Computed values

Formula	Symmetry	Method	Result
YLuSi2O7	C2	GGA-PBEsol	unit cell volume (22 atoms) 279.7 Å³
ZrAl8C7	R-3m, No. 166	HSE06	unit cell volume (hexagonal axes, Z = 3) 556.8 Å³
SrZnSb	C2/m	GGA-PBEsol	unit cell volume (Z = 4) 342.4 Å³
ordered CuIn0.5Ga0.5TeSe	P1, No. 1	HSE06	unit cell volume 209.7 Å³; number of atoms in the cell 8